{"compound": "NbPtGa", "space_group": "F-43m", "method": "DFT (PBEsol)", "unit cell volume [Å³]": 215.1, "number of atoms in the cell": 12}
{"compound": "InAlP2", "space_group": "P3m1", "method": "GFN1-xTB (tight binding)", "unit cell volume [Å³]": 95.24, "number of atoms in the cell": 4}
{"compound": "Li2AgCu3O6", "space_group": "C2/m", "method": "r2SCAN+U", "unit cell volume [Å³]": 243.1, "number of atoms in the cell": 24}
{"compound": "NiPt7Sn8", "space_group": "P-3m1", "method": "PET-OMat-S (machine-learned potential)", "unit cell volume (16 atoms) [Å³]": 326.7}
{"compound": "TiCdAl38Sb40", "space_group": "R3m", "method": "r2SCAN+rVV10", "unit cell volume (hexagonal axes) [Å³]": 7044, "number of formula units Z": 3, "volume per atom [Å³]": 29.35}
{"compound": "La4Mg", "space_group": "I4/mmm", "method": "DFT (r2SCAN)", "unit cell volume (10 atoms) [Å³]": 358.2}
{"compound": "Cs2NaTlF6", "space_group": "Fm-3m", "method": "vdW-DF-cx", "unit cell volume [Å³]": 727.7, "number of formula units Z": 4, "volume per atom [Å³]": 18.19}
{"compound": "RuRh", "space_group": "Pm-3m", "method": "DFT (PBEsol)", "unit cell volume [Å³]": 27.66, "number of atoms in the cell": 2, "volume per atom [Å³]": 13.83}